First-principles data

α-NaNH2 | r²SCAN shifted to the HSE06 gap | refractive index at long wavelengths: 1.53 | electronic permittivity: 2.34 | refractive index at 589 nm: 1.56 | birefringence at long wavelengths: 0.067 | birefringence at 589 nm: 0.100 | Abbe number: 21
Na2TlBr5 [Cmcm] | r²SCAN+rVV10 shifted to the HSE06 gap | refractive index at long wavelengths: 2.03 | electronic permittivity: 4.10 | refractive index at 589 nm: 2.10 | birefringence at long wavelengths: 0.321 | birefringence at 589 nm: 0.204 | onset of direct absorption at 1 per μm: 1.65 eV
Rb2CaZn2O4 [C2/m] | r²SCAN shifted to the HSE06 gap | refractive index at long wavelengths: 1.80 | electronic permittivity: 3.23 | refractive index at 589 nm: 1.84 | birefringence at long wavelengths: 0.050 | birefringence at 589 nm: 0.054 | Abbe number: 27
Li4AlOsO6 [C2] | r²SCAN shifted to the HSE06 gap | refractive index at long wavelengths: 2.02 | electronic permittivity: 4.09 | refractive index at 589 nm: 2.10 | birefringence at long wavelengths: 0.136 | birefringence at 589 nm: 0.186 | Abbe number: 12